Simulation summary

I4/mcm Co2B(211) on Fm-3m ThN(100) was studied in r2SCAN+rVV10, where its work of separation equals 3.19 J/m2, its minimum atom–atom distance between film and substrate equals 2.69 Å and its contact potential difference (CPD) equals 2.64 eV.